Simulation summary

Compound; Space group; Theory; Result
Sc6B; P-31m; r²SCAN; "density 2.89 g/cc; energy of cohesion 4.39 eV atom⁻¹; electronic density of states at the Fermi level N(E_F) 0.666 per eV per atom"
cubic Be4RuSi; F-43m, cubic; r²SCAN; "density 5.11 g/cc; energy relative to the most stable decomposition products -66 meV per atom; energy of cohesion 4.75 eV atom⁻¹"
tetragonal Cr3V5; P4/mmm, tetragonal; r²SCAN; density 6.75 g/cc
monoclinic U3N5; P2_1/c, monoclinic; r²SCAN; "density 11.42 g/cc; energy relative to the most stable decomposition products 10 meV per atom; energy of cohesion 6.70 eV atom⁻¹; electronic density of states at the Fermi level N(E_F) 0.32 per eV per atom"
rhombohedral Mn3Mg2O8; R-3m, rhombohedral; r2SCAN+U; "density 4.29 g/cc; energy relative to the most stable decomposition products -8 meV per atom"
AgCd2InS4; I-42m; r2SCAN+rVV10; "density 4.85 g/cc; energy relative to the most stable decomposition products 5 meV per atom; energy of cohesion 3.27 eV atom⁻¹"
SrAg2TiS4; I-42m; r²SCAN; "density 4.34 g/cc; energy of cohesion 4.20 eV atom⁻¹"
orthorhombic HgMg2S3; Fdd2, orthorhombic; r2SCAN+rVV10; "density 4.08 g/cc; energy relative to the most stable decomposition products 56 meV per atom; energy of cohesion 3.42 eV atom⁻¹"
hexagonal NbNaSe2; P6_3/mmc, hexagonal; r2SCAN+rVV10; "density 5.64 g/cc; energy relative to the most stable decomposition products -41 meV per atom; energy of cohesion 4.53 eV atom⁻¹"
Zr2CN; R-3m; GGA-PBEsol; "density 7.05 g/cc; energy relative to the most stable decomposition products 8 meV per atom; electronic density of states at the Fermi level N(E_F) 0.25 per eV per atom"
orthorhombic CuSi2; Cmce, orthorhombic; optB86b-vdW; "density 4.53 g/cc; energy relative to the most stable decomposition products 214 meV per atom; electronic density of states at the Fermi level N(E_F) 0.30 per eV per atom"
tetragonal Ga5Ag3La2; P-4m2, tetragonal; GGA-PBEsol; "density 7.84 g/cc; energy relative to the most stable decomposition products 2 meV per atom; electronic density of states at the Fermi level N(E_F) 0.38 per eV per atom"
monoclinic Si3Te5S; P2_1/c, monoclinic; r²SCAN; "density 4.23 g/cc; energy relative to the most stable decomposition products 21 meV per atom; energy of cohesion 3.34 eV atom⁻¹"
orthorhombic BeSrSi5; Cmc2_1, orthorhombic; r²SCAN; "density 2.98 g/cc; energy relative to the most stable decomposition products 98 meV per atom; energy of cohesion 4.23 eV atom⁻¹; electronic density of states at the Fermi level N(E_F) 0.05 per eV per atom"
orthorhombic SnPd5Mn2; Pbam, orthorhombic; r²SCAN; "density 10.14 g/cc; energy relative to the most stable decomposition products 3 meV per atom; energy of cohesion 4.30 eV atom⁻¹; electronic density of states at the Fermi level N(E_F) 0.20 per eV per atom"
hexagonal Ga2Mn3Th; P6/mmm, hexagonal; r²SCAN; "density 8.17 g/cc; energy relative to the most stable decomposition products 85 meV per atom; energy of cohesion 3.86 eV atom⁻¹; electronic density of states at the Fermi level N(E_F) 0.70 per eV per atom"